At the r2SCAN+rVV10 shifted to the HSE06 gap level, C12H18MoN6O3 in R-3, No. 148 shows a RI at 589 nm (polarization ⊥ c) of 1.86 and a refractive index along the c axis at 589 nm of 1.76.

According to r2SCAN shifted to the HSE06 gap, MgGa2SnN4 in I-42m, No. 121 has a RI at 589 nm (polarization ⊥ c) of 2.43 and a refractive index along the c axis at 589 nm of 2.44.

At the B3PW91 level, AlBiSe in Pnma, No. 62 (remark: doubtful) shows a n(589 nm) of 3.531 and an extinction coefficient k at 589 nm of 0.081.

At the r2SCAN+rVV10 shifted to the HSE06 gap level, C9H9Cl2NO in P-1, No. 2 shows a n(589 nm) at 43° from the a axis of 1.60, a principal refractive index at 589 nm (23° from b) of 1.77 and a refractive index at 9° from [001] at a wavelength of 589 nm of 1.97.

According to r2SCAN shifted to the HSE06 gap, ordered Ga0.5Al0.5Se in I4/mcm, No. 140 has a RI at 589 nm (polarization ⊥ c) of 3.37 and a refractive index along the c axis at 589 nm of 3.56.

At the r2SCAN+U shifted to the HSE06 gap level, CaNi2(P2O7)2 in P1 shows a refractive index at 36° from [001] at a wavelength of 589 nm of 1.16, a n(589 nm) at 33° from the a axis of 1.77 and a principal refractive index at 589 nm (42° from b) of 1.97.

At the r2SCAN+rVV10 shifted to the HSE06 gap level, FrNbOBr4 in C2, No. 5 shows a refractive index n along [010] at λ = 589 nm of 2.02, a refractive index approximately perpendicular to (001) at a wavelength of 589 nm of 2.28 and a n(589 nm) at 8° from the a axis of 2.41.

At the r2SCAN+rVV10 shifted to the HSE06 gap level, ordered Ga1.5Al0.5Br3 in Cmc2_1, No. 36 shows an index of refraction along a at a wavelength of 589 nm of 2.18, a refractive index n along [010] at λ = 589 nm of 2.13 and a refractive index along the c axis at 589 nm of 2.17.

According to r2SCAN+rVV10 shifted to the HSE06 gap, CeNI in P4/nmm, No. 129 has a RI at 589 nm (polarization ⊥ c) of 3.41 and a refractive index along the c axis at 589 nm of 3.00.

According to r2SCAN shifted to the HSE06 gap, Th2NpN5 in C2/c, No. 15 has a n(589 nm) at 40° from the a axis of 3.34, a refractive index n along [010] at λ = 589 nm of 3.34 and a refractive index at 19° from [001] at a wavelength of 589 nm of 3.41.

According to r2SCAN shifted to the HSE06 gap, NaLi2AcAs2 in P-3m1, No. 164 has a RI at 589 nm (polarization ⊥ c) of 3.85 and a refractive index along the c axis at 589 nm of 3.63.

According to r2SCAN shifted to the HSE06 gap, Ba3Lu2MoO9 in P-3m1, No. 164 has a RI at 589 nm (polarization ⊥ c) of 2.21 and a refractive index along the c axis at 589 nm of 2.22.